Computed values

Compound & Space group & Method & Remark & Magnetic moment [μB per formula unit] \\
\hline
YbNiIn4 & Cmcm & r2SCAN & - & 0.00 \\
hexagonal InGaO3 & P63/mmc & r²SCAN+rVV10 & - & 0.00 \\
Rb2LiMoF6 & Fm-3m & PBEsol & other calculations of this phase find no net moment & 3.0 \\
RhBC3N3(CN) & Amm2 & r2SCAN & - & 0.00 \\
BaCdTe2 & Pnma & r2SCAN & - & 0.00 \\
MnCo5Al4 & P4/mmm & r2SCAN & the magnetic order is undecided & 4.79 \\
Ca47VSn16O16 & I4/mmm & r2SCAN & the magnetic order is undecided & 0.00 \\
CoFePtNi & Pmmm & LDA (VWN) & - & 5.46 \\
NiAs-type CrSb & - & PBE+rVV10L & other calculations of this phase find no net moment & 2.81 \\
Mo2RuB2 & P4/mbm & r2SCAN & - & 1.29 \\
Rb2InGe4As7 & P21/m & r²SCAN+rVV10 & - & 0.00 \\
YbNiGa & Pnma & r2SCAN & - & 0.00 \\
U4ZrSiSb3 & P-6c2 & PBE & - & 0.00 \\
Ag2PbSeS2 & Cmc2_1 & r²SCAN+rVV10 & - & 0.00 \\
melilite-type Be2Nd2SiO7 & - & PBEsol+U+SOC & other calculations of this phase find no net moment & 5.89 \\
MAX-phase Mo2GaC & - & PBEsol & - & 0.00 \\
HfZrCrN3 & I4mm & AM05 & another spin order may be lower & 2.63 \\
Zn2GaSbN4 & Pmn2_1 & r²SCAN+D4 & - & 0.00 \\
NbVO4 & I4_1md & r²SCAN+U & - & 2.00 \\
Ti35N36 & P3m1 & r2SCAN & - & 0.00 \\
W3ReB4 & Imm2 & r2SCAN & - & 0.00 \\
MgSeS & P2_13 & r²SCAN+rVV10 & - & 0.00 \\
IrMoO4 & Cmmm & PBE & not the ground state & 1.00 \\
Hf3FeCo2 & P4/mmm & PBEsol+SOC & doubtful; another spin order may be lower & 1.25 \\